Q: What does HSE06 give for the strontium cobalt titanium oxide Sr3Co2TiO9 (C2)?
A: The sizes of the largest moments within atomic spheres (Co) is 2.46 μB and the sizes of the largest moments within atomic spheres (O) is 0.17 μB.

Q: What does r2SCAN+D3(BJ) give for PtO2 (P63mc) (+2% biaxial strain in the (0001) plane)?
A: The volume is 12 Å³/atom.

Q: What does HSE06 give for the thallium cadmium rhodium chloride TlCdRhCl6 (P312)?
A: The computed least direct gap is 3.25 eV, the computed band gap with spin-orbit coupling is 2.87 eV and the computed least direct gap with spin-orbit coupling is 3.15 eV.

Task: estimate the r2SCAN result for the Mg-In-Sn compound Mg4InSn (P4/mmm).
Answer: mean Bader basin volume (Mg) 8.9 Å³, mean Bader basin volume (In) 59.8 Å³ and mean Bader basin volume (Sn) 60.1 Å³

Q: What does r2SCAN with HSE06 band edges give for F on S's site in Na2Ba2UO2S4 (P-1) (site 2i at 0.32 0.66 0.82, in the growth that favours it most)?
A: The formation energy with Fermi level in mid gap is 0.54 eV.

Q: What does r2SCAN+rVV10 give for the sodium thallium indium iodide Na2Tl3InI6 (C2/m)?
A: The computed least direct gap is 2.07 eV and the computed band gap with spin-orbit coupling is 1.80 eV.

Task: estimate the r2SCAN result for Na2BiInO4 (P2/m).
Answer: electrons per atom (filled shells, Bi 6s) 1.8, band centre from the valence band top (filled shells, Bi 6s) -8.62 eV, electrons per atom (filled shells, Bi 6p) 1.4, band centre from the valence band top (filled shells, Bi 6p) -4.23 eV, electrons per atom (filled shells, In 5s) 0.6 and band centre from the valence band top (filled shells, In 5s) -5.53 eV

Task: estimate the r2SCAN result for the (11-20) surface of Ho-In compound Ho2In (P63/mmc) (top layer Ho2In, then Ho2In).
Answer: tensile surface stress averaged over directions 1.4 N/m

Q: What does r2SCAN give for the (001) surface of iron gallium boride Fe5Ga2B2 (Cmce) (top layer 2 Fe, then B)?
A: The moment within spheres of topmost atoms (Fe) is 2.47 μB.

Task: estimate the r2SCAN+U result for the strontium manganese titanium oxide Sr3MnTiO7 (I4mm) (temperature: 300 K).
Answer: lattice thermal conductivity within one 100 nm grain (a) 5.7 W/(m K), lattice thermal conductivity within one 100 nm grain (b) 5.7 W/(m K) and lattice thermal conductivity within one 100 nm grain (c) 2.3 W/(m K)

Task: estimate the r2SCAN result for the strontium calcium boride SrCaB12 (Fm-3m).
Answer: interband ε2 (3 eV) 6.6 and interband ε2 (5 eV) 7.8

Task: estimate the r2SCAN+rVV10 result for the mercury zinc chloride Hg2ZnCl4 (Pnma).
Answer: formation energy -1.0 eV/atom

Task: estimate the HSE06+D3 result for Mg5SeS4 (I4/mmm).
Answer: formation energy -1.7 eV/atom

Task: estimate the r2SCAN result for the 99Ru Mössbauer effect in Sr2Pb2Cu2RuO8Cl (P4/mmm).
Answer: isomer shift against Ru metal (Ru) 0.00 mm/s, quadrupole coupling (Ru) -1.19 mm/s, field gradient Vzz (Ru) -15.3 ×10²¹ V/m² and field gradient's asymmetry (Ru) 0.00

Task: estimate the r2SCAN+rVV10 result for the scandium gallium oxide ScGaO3 (P63cm).
Answer: largest coupling of a longitudinal thickness vibration 0.6 %, largest longitudinal piezoelectric strain coefficient 2.12 pC/N, largest longitudinal piezoelectric stress coefficient 0.52 C/m², largest transverse coefficient e31,f of a clamped film 0.26 C/m², largest longitudinal piezoelectric voltage coefficient 15.8 mV m/N and largest harvesting figure e31,f²/ε 0.5 GPa

Q: What does r2SCAN with HSE06 band edges give for a substitutional Fe impurity at the Zn site (FeZn) in kesterite Cu2ZnGeS4 (I-4)?
A: The zero phonon line (electron capture at charge +1) is 1.47 eV, the relaxation energy (electron capture at charge +1) is 0.10 eV, the emission peak if radiative (electron capture at charge +1) is 1.37 eV and the emission width at 300 K (electron capture at charge +1) is 0.17 eV.

Task: estimate the HSE06 result for antisite Ge on the Mg sublattice (GeMg) in chalcopyrite MgGeAs2.
Answer: zero phonon line (hole capture at charge +1) 0.87 eV, relaxation energy (hole capture at charge +1) 0.25 eV, mean phonon energy (hole capture at charge +1) 22 meV, lower bound on the Huang Rhys factor (hole capture at charge +1) 11.6, classical barrier to nonradiative capture (hole capture at charge +1) 0.37 eV and emission peak if radiative (hole capture at charge +1) 0.61 eV

Q: What does r2SCAN give for Fe3N (C2221)?
A: The elastic constant (C11) is 264 GPa, the elastic constant (C12) is 108 GPa, the elastic constant (C13) is 105 GPa, the elastic constant (C22) is 294 GPa, the elastic constant (C23) is 131 GPa and the elastic constant (C33) is 293 GPa.

Task: estimate the r2SCAN result for the yttrium rhodium gallium germanide YRh2GaGe (I4mm).
Answer: width of hyperbolic range 0.00 eV and mean interband ε2 from 800 to 2500 nm 26

Task: estimate the r2SCAN with HSE06 band edges result for a vacancy on the O sublattice (v_O) in V2Te2O9 (P21/c) (4e site (0.19, 0.64, 0.95)) (remark: further charges may be stable).
Answer: emission width at 300 K (hole capture at charge +1) 0.63 eV

Task: estimate the PET-OMAD-S (machine-learned potential) result for Sr2CaMgCu4Sb4 (C2/m) (-1% isotropic strain within the (001) plane).
Answer: energy relative to the unstrained cell 1.444 meV/atom and mean in-plane stress, positive in tension -1.028 GPa

Q: What does r2SCAN give for Co7Ir3 (Amm2)?
A: The elastic constant (C44) is 156 GPa, the elastic constant (C55) is 162 GPa and the elastic constant (C66) is 162 GPa.

Q: What does r2SCAN+rVV10 with HSE06 band edges give for a substitutional Al impurity at the Zn site (AlZn) in cadmium zinc selenide CdZnSe2 (I-42d) (at the defect's most favorable μ limit)?
A: The formation energy with Fermi level at valence band top (charge +1) is -1.45 eV and the formation energy with Fermi level at valence band top (charge 0) is 0.43 eV.

Q: What does r2SCAN give for ThRu2P2 (Pnma)?
A: The density is 10.03 g/cm³, the energy above competing phases is -32 meV/atom and the cohesive energy is 6.20 eV/atom.

Q: What does r2SCAN+rVV10 give for Sn6AsSe3S2 (C2/m)?
A: The mean Bader basin volume (Sn) is 22.6 Å³, the mean Bader basin volume (As) is 27.2 Å³, the mean Bader basin volume (Se) is 29.1 Å³ and the mean Bader basin volume (S) is 26.3 Å³.

Task: estimate the r2SCAN+rVV10 result for C15H14F2N2Si (P-1).
Answer: field gradient Vzz (Si) -5.98 ×10²¹ V/m² and field gradient's asymmetry (Si) 0.93

Q: What does r2SCAN give for Y4AgSeS2 (P2/m)?
A: The electrons per atom (filled shells, S 3p) is 4.6 and the band centre from the Fermi level (filled shells, S 3p) is -5.33 eV.

Task: estimate the r2SCAN+U+rVV10 result for the cesium vanadium bromide CsVBr3 (P63/mmc).
Answer: mean spins with what they induce (V) 3 μB

Q: What does r2SCAN with HSE06 band edges give for a substitutional Ta impurity at the Ti site (TaTi) in orthorhombic perovskite BaTiO3 (remark: further charges may be stable; By its imaginary polar vibration the perfect crystal would distort at 0 K, and these numbers are for the undistorted form)?
A: The unpaired electrons (charge +1) is 0.00 and the unpaired electrons (charge 0) is 1.

Task: estimate the r2SCAN result for C14 Laves phase TaFe2.
Answer: highest phonon frequency 393 cm-1, mean phonon frequency 195 cm-1, Debye temperature of the mean phonon frequency 375 K, widest phonon gap 0 cm-1, zero point energy 36.3 meV/atom and isochoric specific heat at 298 K 0.235 J/(g K)

Q: What does r2SCAN+rVV10 give for Fm-3m LaS(100) on Fm-3m Cu(100), fit 3?
A: The work of separation is 1.70 J/m², the shortest distance across is 2.71 Å and the contact potential is -2.51 eV.

Q: What does dielectric-dependent PBE0 give for an a-In2Ti2O7 gate dielectric on Si (remark: a learned potential made the glass; this method failed its lab check)?
A: The computed insulator gap is 4.401 eV.